{"compound": "Mo3CrB4", "space_group": "Amm2", "method": "DFT (r2SCAN)", "average interband dielectric loss factor ε″ over the 800–2500 nm band": 53}
{"compound": "TiMnNi2Pt2Al2", "space_group": "P-4m2", "method": "DFT (r2SCAN)", "average interband dielectric loss factor ε″ over the 800–2500 nm band": 22}